Formula	Symmetry	Case	Theory	Result
Mn4Rh5Zn	P4/mmm	-	r²SCAN	B_0 184 GPa
CaRhB4	Cmmm	-	r²SCAN	ε_1 at 633 nm 9.6; imaginary permittivity ε″ at 633 nm 14
Ge11Si	C2	tin incorporated on the silicon sublattice (SnSi), 1 in 4	HSE	computed widest DOS gap near the Fermi level E_F 0.715 eV; computed E_gap (HOMO-LUMO) 0.715 eV
ZrNbNi6	P-6m2	-	revTPSS	mass per unit volume 9.09 g/cc; DOS at the Fermi level 0.61 per eV per atom